DFT results

We ran r²SCAN, quasi-harmonic to first order, at constant pressure on LiCuIn2S4 [I-4] and found that its C_p(300 K) from r2SCAN is 180.8 J/(mol K).
When YAB (YAB) (YAl3(BO3)4) is calculated with r²SCAN, quasi-harmonic to first order, at constant pressure, with the electrons' part, if any, the C_p(300 K) from r2SCAN is 294 J/(mol K). In the lab, YAl3(BO3)4 (R32) shows a heat capacity of 274 J/(mol K) (single crystal, 298 K).
We ran r²SCAN, quasi-harmonic to first order, at constant pressure, with the electrons' part, if any on BaAu4Cd2 [I4/mmm] and found that its C_p(300 K) from r2SCAN is 186.2 J/(mol K).
We ran r²SCAN, quasi-harmonic to first order, at constant pressure on half-Heusler TaFeSb [F-43m] and found that its C_p(300 K) from r2SCAN is 69.6 J/(mol K).
When Tm2Ir9B6 [P6/mmm] is calculated with r²SCAN, quasi-harmonic to first order, at constant pressure, with the electrons' part, if any, the C_p(300 K) from r2SCAN is 357 J/(mol K).
We ran r²SCAN, quasi-harmonic to first order, at constant pressure, with the electrons' part, if any on zinc-blende BeS [F-43m] and found that its C_p(300 K) from r2SCAN is 36.6 J/(mol K). In experiments on BeS (F-43m), the heat capacity is 34 J/(mol K) (298 K).
We ran r²SCAN, quasi-harmonic to first order, at constant pressure, with the electrons' part, if any on Heusler Co2FeSi and found that its C_p(300 K) from r2SCAN is 89.2 J/(mol K).
We ran r²SCAN, quasi-harmonic to first order, at constant pressure on dolomite-type BaSn(BO3)2 and found that its C_p(300 K) from r2SCAN is 162 J/(mol K).